Simulation summary

formula  symmetry  method  result
monoclinic Ba2CoSi2O7  -  r2SCAN+U  net magnetic moment μ 0.0 μB per atom
LiRhS2  #164  r²SCAN  u_rms of Li along c at 298 K 0.125 angstrom; Li RMS displacement ⊥ c at 298 K 0.164 angstrom; u_rms of Rh along c at 298 K 0.081 angstrom; Rh RMS displacement ⊥ c at 298 K 0.062 angstrom; u_rms of S along c at 298 K 0.088 angstrom; S RMS displacement ⊥ c at 298 K 0.075 angstrom